Within r2SCAN, SrLaVO5 (P2_1/c, no. 14) is found to have a total magnetic moment of 0.00 μB/formula unit.
Within r²SCAN+rVV10, RbAmCl6 (C2/m) is found to have a total magnetic moment of 0.00 μB/formula unit.
TiAgF6 (P-1, no. 2) was studied in LDA+U (remark: other calculations of this phase find no net moment), where its total magnetic moment equals 1.00 μB/formula unit.
Ag16InGa7Al8S32 (I-4) was studied in r²SCANh, where its total magnetic moment equals 0.00 μB/formula unit.
Fr2MoCuI6 (Fm-3m, no. 225) was studied in WC (remark: not the ground state), where its total magnetic moment equals 3.0 μB/formula unit.
Li3H2 (P63/mmc) was studied in rev-vdW-DF2, where its total magnetic moment equals 0.00 μB/formula unit.
Mg2Er (I4_1/amd, no. 141) was studied in PBEsol (remark: another spin order may be lower), where its total magnetic moment equals 2.40 μB/formula unit.
Within rSCAN, Co2GeSi (Pmn21) (remark: another spin order may be lower) is found to have a total magnetic moment of 1.03 μB/formula unit.
indium bismuthide (Pm-3m, no. 221) was studied in r²SCAN+rVV10, where its total magnetic moment equals 0.00 μB/formula unit.
Within r2SCAN, Ti3MoN5 (Cmc2_1, no. 36) is found to have a total magnetic moment of 0.00 μB/formula unit.
antifluorite potassium hexachlororhenate was studied in AM05 (remark: not the ground state), where its total magnetic moment equals 3.00 μB/formula unit.
Within WC, CrMn2Ru (Fm-3m, no. 225) (remark: doubtful) is found to have a total magnetic moment of 4.11 μB/formula unit.
Within PBEsol+U, NdZnAsO (P4/nmm) (remark: other calculations of this phase find no net moment) is found to have a total magnetic moment of 3.0 μB/formula unit.
Within r2SCAN, BaMnOsO6 (P312, no. 149) (remark: another spin order may be lower) is found to have a total magnetic moment of 3.82 μB/formula unit.
Within HSE06, Mg2SnGeN4 (Pc) is found to have a total magnetic moment of 0.00 μB/formula unit.
NbSi31 (Cm, no. 8) was studied in r2SCAN (remark: the magnetic order is undecided), where its total magnetic moment equals 1.00 μB/formula unit.